Calculated properties

[DFT-LDA] MgGeN2 in R3m: unit cell volume (hexagonal axes, 12 atoms) = 139.7 Å³